Crystal; Space group; Functional; B_0 [GPa]; measured
ErScZr2Ru4; No. 123; r²SCAN; 166; -
Ca3Cr2Si4O14; C2/c; r²SCAN; 113; -
Sc5Bi3; No. 62; r²SCAN; 69; -
double perovskite tricalcium tungstate; -; r²SCAN; 132; -
Pt2GaSi2; P63/mmc; r²SCAN; 165; -
Hf4Rh7Ge6; No. 229; r²SCAN; 196; -
La2Pt; No. 123; r²SCAN; 56; -
K2BaNb2O7; No. 139; r²SCAN; 106; -
InGaAl2Sb4; No. 38; GGA-PBEsol; 50; -
BaSr6Mg; No. 38; r²SCAN; 12; -
Fe3Co2Pt4Ni; No. 25; MACE-MPA-0 (machine-learned potential); 207; -
FeAl3Si2; No. 108; r²SCAN; 127; -
Ta4VFe3; No. 47; r²SCAN; 208; -
Cs3Cr2Br9; P63/mmc; r2SCAN+U+rVV10; 15; -
beta-niobium monohydride; -; r²SCAN; 189; -
CuCNTe; P63mc; GGA-PBEsol; 43; -
TaRu3Ge2; No. 123; PET-OMAD-S (machine-learned potential); 238; -
NbIrCuAl; No. 216; optB88-vdW; 195; -
VMoB2; No. 26; HSE; 323; -
SrMoF5; C2/c; r2SCAN+U; 67; -
forsterite (Mg2SiO4); Pnma; optB88-vdW; 125; bulk modulus = 129 GPa (olivine, adiabatic)
Sr3Co2O6; No. 139; PET-OMat-S (machine-learned potential); 83; -
Sc4Co2CuZn; R-3m; r²SCAN; 90; -
Ca2Rh2In3; No. 12; r²SCAN; 72; -